[r²SCAN] BaFeO2F (Pma2): volumetric mass density = 6.11 g/cm^3, crystal binding energy relative to isolated atoms = 5.32 eV atom⁻¹